DFT results

| formula | space group | theory | ρλ along the worst axis [×10⁻¹⁶ Ω m²] |
|---|---|---|---|
| Zr4Mo2Ga3C3 | C2/c | r²SCAN | 49.6 |
| Cu$_2$Mg$_3$Ca | No. 191 | r²SCAN | 16.1 |